Simulation summary

the Ca-Sc-Au-Zn compound CaScAu$_4$Zn$_2$ in R$\bar{3}$m was studied in r2SCAN meta-GGA, where its states at the Fermi level per eV per atom of its element (Ca 3d) equals 0.46, its states at the Fermi level per eV per atom of its element (Sc 3d) equals 1.01, its states at the Fermi level per eV per atom of its element (Au 5d) equals 0.060 and its states at the Fermi level per eV per atom of its element (Zn 3d) equals 0.006.

Within r2SCAN meta-GGA, Cr2Pd9Sb in P4/mmm is found to have a states at the Fermi level per eV per atom of its element (Cr 3d) of 1.43, a states at the Fermi level per eV per atom of its element (Pd 4d) of 0.79, a states at the Fermi level per eV per atom of its element (Sb 5s) of 0.053 and a states at the Fermi level per eV per atom of its element (Sb 5p) of 0.46.

Within r2SCAN meta-GGA, Rh2AuSi4 in R-3m is found to have a states at the Fermi level per eV per atom of its element (Rh 4d) of 0.29, a states at the Fermi level per eV per atom of its element (Au 5d) of 0.098 and a states at the Fermi level per eV per atom of its element (Si 3p) of 0.30.

the scandium nickel silicide Sc$_3$Ni$_2$Si$_2$ in Pbcm was studied in r2SCAN meta-GGA, where its states at the Fermi level per eV per atom of its element (Sc 3d) equals 0.98, its states at the Fermi level per eV per atom of its element (Ni 3d) equals 0.54 and its states at the Fermi level per eV per atom of its element (Si 3p) equals 0.33.